| Formula | Space group | Method | Result |
|---|---|---|---|
| Tl2MgNp3O12 | C2/m | HSE06 hybrid DFT | calculated least direct gap 2.60 eV |
| PoSe2 | P-3m1 | HSE06+D3 | calculated least direct gap 0.60 eV; density 7.47 g/cm³ |
| KAg2InF6 | P21/c | HSE06 hybrid DFT | calculated least direct gap 3.74 eV; calculated band gap with spin-orbit coupling 3.58 eV |
| Cs4RbF5 | I4/m | HSE06 hybrid DFT | calculated least direct gap 7.39 eV; calculated band gap with spin-orbit coupling 7.25 eV |